InGa2AlP4 (C2/m) by MACE-MPA-0 (machine-learned potential) => unit cell volume 286.8 Å³, number of atoms in the cell 16
tetragonal Au9 Ba1 Cu2 (I4$_{1}$/amd) by r2SCAN meta-GGA => cell volume 907.7 Å³, number of formula units Z 4